film of BaAu2O4 (112) on CdTe (110) by r2SCAN+rVV10 -> minimum distance across the interface d_min 2.16 angstrom, potential step due to the interface dipole -0.248 eV
In2CoNiSb2 in R3m, +1% biaxial strain in the (10-10) plane by hybrid DFT (HSE06) -> computed electronic band gap 0.00 eV
RhPd2Pt2 in C2/m by DFT (r2SCAN) -> rhodium electric field gradient (EFG) asymmetry parameter 0.84, V_zz(Pd) 1.42 ×10²¹ V/m², palladium electric field gradient (EFG) asymmetry parameter 0.85, Pd quadrupolar coupling constant C_Q (absolute value) 22.7 MHz, frequency of the uppermost Pd NQR line 6.16 MHz
PtRh5Se8 in F-43m by DFT (r2SCAN) -> unscreened intraband plasma energy 2.39 eV, lowest plasmon energy 5.37 eV, solar-weighted absorptance of an optically thick sample 50 %, visible light transmittance of a 10 nm film 26 %, average interband ε₂ between 800 and 2500 nm 19
InAl4N4Sb in R3m by DFT-PBEsol (remark: without LO-TO splitting) -> maximum zone-center phonon frequency (no LO-TO splitting) 828 1/cm
Cd0.114Zn0.886Se in F-43m, random alloy by r2SCAN+rVV10 -> ΔH_f -0.81 eV/atom
La2CF in R-3m by Boltzmann equation in r2SCAN -> Wigner coherence term as a fraction of the total lattice thermal conductivity at room temperature (r2SCAN, Boltzmann transport) 1.28 %, mean fractional phonon linewidth ⟨Γ/ω⟩ at room temperature from r²SCAN 2.5 %
P213 ZrOS(100) on R-3m RbLuO2(0001), fit 2 by r2SCAN+rVV10 -> work of separation W_sep 0.366 J m-2, minimum distance across the interface d_min 2.92 angstrom, potential step due to the interface dipole 2.58 eV
C8H18N2NiS2 in Pc by r2SCAN+rVV10 -> E_above_hull 135 meV per atom, cohesive energy of the solid 4.15 eV/atom, volumetric mass density 1.63 g/cm3
Ge2SiS4 in P2_1/c, As substituting for Ge (As_Ge), site 4e at 0.03 0.17 0.28, in the growth that favours it most by r2SCAN+rVV10 with HSE06 band edges (remark: further charges may be stable) -> formation energy E_f of the defect with charge +1 for a Fermi level at the top of the valence band -0.41 eV, formation energy E_f of the defect with charge 0 for a Fermi level at the top of the valence band 1.25 eV, formation energy E_f of the defect with charge -1 for a Fermi level at the top of the valence band 2.81 eV
Mg2NiWO6 in P2_1/c by r2SCAN+U -> modulus of rigidity (G) 84.2 GPa, Young's modulus E 216 GPa, Poisson's ratio 0.28, volumetric mass density 6.34 g/cm3, bulk modulus of elasticity 164 GPa, universal anisotropy index A^U 0.11
amorphous ZrO2, Pt on Zr's site by hybrid DFT (HSE06) (remark: this method missed its lab check; a learned potential made the glass) -> trap level σ over sites (vertical transition +1 → 0, energies from E_v) 0.24 eV, trap level σ over sites (vertical transition 0 → +1, energies from E_v) 0.17 eV, trap level σ over sites (vertical transition 0 → -1, energies from E_v) 0.23 eV, trap level σ over sites (vertical transition -1 → 0, energies from E_v) 0.36 eV, trap level σ over sites (vertical transition -1 → -2, energies from E_v) 0.62 eV, trap level σ over sites (vertical transition -2 → -1, energies from E_v) 0.45 eV
Rb2RhNp2S6 in C2/m by r2SCAN+rVV10 -> unsigned on-site spin magnetic moment (Np, w/ SOC) 3.09 μ_B, total spin moment M_spin with spin–orbit coupling (SOC) 6.74 μB per formula unit
Ba2CdAs2 in Ibam by PET-OMAD-S (machine-learned potential) -> lowest optical-branch frequency at the BZ center (negative for an imaginary mode) 50.27 1/cm
Ca2AlTaO6 in Fm-3m by DFT-PBEsol -> Poisson's ratio (Voigt–Reuss–Hill average) 0.256, speed of sound (longitudinal, polycrystalline) 7.672 km s⁻¹, isotropic aggregate V_S 4.394 km s⁻¹, Debye temperature derived from elastic moduli 648.8 K
TlTe in I4/mcm by r2SCAN+rVV10 -> average volume of thallium atoms by Bader partitioning 29.3 Å3, average volume of tellurium atoms by Bader partitioning 35.9 Å3